| Crystal | Symmetry | Method | Real permittivity ε′ at 633 nm | Im(ε) at 633 nm |
|---|---|---|---|---|
| HfZrCoNi | F-43m | DFT (r2SCAN) | 0.01 | 17 |
| Pd2Pt2Cu3 | C2/m, #12 | DFT (r2SCAN) | -13 | 20 |